compound & symmetry & system & functional & result \\
\hline
K$_2$PaU$_2$S$_6$ & C2/m & - & r²SCAN+rVV10 & sizes of spin moments (with spin-orbit coupling, Pa) 0.91 μB; sizes of spin moments (with spin-orbit coupling, U) 2.33 μB; net spin moment (with spin-orbit coupling) 6.71 μB per formula unit \\
Ba$_2$YGaS$_5$ & P$\bar{1}$ & n-type carriers & r²SCAN + SOC & Seebeck coefficient at 900 K (doping 1e+18 per cm³) -584 μV/K; Seebeck coefficient at 900 K (doping 1e+19 per cm³) -386 μV/K; Seebeck coefficient at 900 K (doping 1e+20 per cm³) -197 μV/K; Seebeck coefficient at 900 K (doping 1e+21 per cm³) -47 μV/K \\